Task: estimate the GLLB-SC result for cubic diamond (carbon) (+1% biaxial strain in the (001) plane).
Answer: electron effective mass m* 0.39 m_e
Measurements on unstrained C (diamond, Fd-3m) find an electron mass of 0.386 m_e (single crystal, conductivity, time-resolved cyclotron resonance).